CaAg3Ge (P4/nmm), start: r²SCAN / G0W0@r2SCAN / hot-electron lifetime at 2 eV (G0W0) 7.6 fs / mean free path for inelastic scattering of 2 eV electrons at the G0W0 level 5.0 nm / inelastic lifetime τ of 2 eV holes in the G0W0 approximation 8.8 fs / hole λ_inel (2 eV, G₀W₀) 4.7 nm / mean free path for inelastic scattering of 5 eV electrons at the G0W0 level 0.8 nm
Ti2Ta4C3Sb3 (C2/c) / r²SCAN / occupation n_3d per Ti atom 2.9 / normalized first moment of the occupied Ti 3d projected density of states about EF -2.75 eV / occupation n_5d per Ta atom 4.0 / normalized first moment of the occupied Ta 5d projected density of states about EF -3.67 eV / occupation n_2p per C atom 3.3 / normalized first moment of the occupied C 2p projected density of states about EF -4.67 eV
ordered HfCoIrIn0.5Al0.5 (P-4m2) / r²SCAN / V/N 15.6 Å³ per atom
HfTiMnNi (P4mm) / HSE06 / elastic stiffness constant C13 95.90 GPa / elastic stiffness constant C33 316.5 GPa / elastic stiffness constant C44 68.88 GPa / Voigt-Reuss-Hill Poisson ratio ν_VRH 0.304 / isotropic aggregate VP 5.315 km/s / transverse elastic wave velocity in the polycrystal 2.819 km/s